Computed values

compound & symmetry & case & theory & frequency below which heat is carried (50%) [cm-1] & frequency below which heat is carried (90%) [cm-1] \\
\hline
Ba6ZrO8 & Fm-3m & at 300 K & DFT-r2SCAN & 49 & 260 \\
Ba4Se3S & R-3m & at 600 K & r2SCAN+rVV10 & 51 & 90 \\